Computed values

Within HSE06 with spin–orbit coupling, holes in the valence band of Cu2HgSnS4 (space group #31) is found to have a maximum S²σ/τ at room temperature for abs(S) ≥ 100 μV/K of 8.8 ×10¹⁰ W/(m K² s). Electrons in RbLaS2 (space group R-3m) was studied in HSE06 with spin–orbit coupling, where its maximum PF/τ at room temperature equals 12 ×10¹⁰ W/(m K² s), its maximum PF/τ at 600 K equals 33 ×10¹⁰ W/(m K² s) and its maximum PF/τ at 900 K equals 56 ×10¹⁰ W/(m K² s).